With r²SCAN, we obtain for hexagonal ytterbium rhodium boride (YbRh₃B₂) in P6/mmm a bulk modulus of elasticity of 215 GPa.

Calculations on monoclinic MnRh₂TeO₈ in P2/m with r2SCAN+U yield a bulk modulus of elasticity of 187 GPa.

Calculations on orthorhombic strontium cobalt iron oxide (Sr₈Co₄Fe₄O₂₃) in Imm2 with r2SCAN+U yield a bulk modulus of elasticity of 127 GPa.

Calculations on triclinic C₁₂H₂₂Br₂MgN₁₀O₆ in P1̄ with r2SCAN+rVV10 yield a bulk modulus of elasticity of 14.4 GPa.

With r²SCAN, we obtain for triclinic HgSc(CO₃)₂ in P1̄ a bulk modulus of elasticity of 68.2 GPa.

Calculations on monoclinic Pr₂Ti₂O₇ with r²SCAN yield a bulk modulus of elasticity of 149 GPa.